DFT results

r2SCAN meta-GGA run on gamma-erbium pyrosilicate finished: silicon electric field gradient (Vzz) = 1.89 ×10²¹ V/m², EFG asymmetry parameter η at the Si site = 0.59
r2SCAN meta-GGA run on monoclinic Li2Pb3PuS6 in C2/m finished: lithium electric field gradient (Vzz) = -0.037 ×10²¹ V/m², EFG asymmetry parameter η at the Li site = 0.26, absolute value of the nuclear quadrupole coupling constant of lithium = 0.036 MHz, highest-frequency Li NQR line = 0.018 MHz
r2SCAN meta-GGA run on hexagonal AcAgHg in P-6m2 finished: actinium electric field gradient (Vzz) = 13.4 ×10²¹ V/m², EFG asymmetry parameter η at the Ac site = 0.00, silver electric field gradient (Vzz) = 15.5 ×10²¹ V/m², EFG asymmetry parameter η at the Ag site = 0.00
r2SCAN meta-GGA run on filled skutterudite SrFe4As12 finished: strontium electric field gradient (Vzz) = 0.48 ×10²¹ V/m², EFG asymmetry parameter η at the Sr site = 0.98, absolute value of the nuclear quadrupole coupling constant of strontium = 3.52 MHz, highest-frequency Sr NQR line = 0.537 MHz, iron electric field gradient (Vzz) = -7.29 ×10²¹ V/m², EFG asymmetry parameter η at the Fe site = 0.75
r2SCAN+rVV10 run on Sr6BiSe4 in Cmcm finished: bismuth electric field gradient (Vzz) = -34.2 ×10²¹ V/m², EFG asymmetry parameter η at the Bi site = 0.69, absolute value of the nuclear quadrupole coupling constant of bismuth = 349 MHz, highest-frequency Bi NQR line = 55.8 MHz
r2SCAN+U run on trigonal CrAmTeO6 in P-31c finished: oxygen electric field gradient (Vzz) = 9.85 ×10²¹ V/m², EFG asymmetry parameter η at the O site = 0.66, absolute value of the nuclear quadrupole coupling constant of oxygen = 6.10 MHz, highest-frequency O NQR line = 1.71 MHz
r2SCAN meta-GGA run on tetragonal Ca2NiPt3Al4 in P-4m2 finished: calcium electric field gradient (Vzz) = 1.30 ×10²¹ V/m², EFG asymmetry parameter η at the Ca site = 0.14, absolute value of the nuclear quadrupole coupling constant of calcium = 1.28 MHz, highest-frequency Ca NQR line = 0.274 MHz, nickel electric field gradient (Vzz) = 1.49 ×10²¹ V/m², EFG asymmetry parameter η at the Ni site = 0.00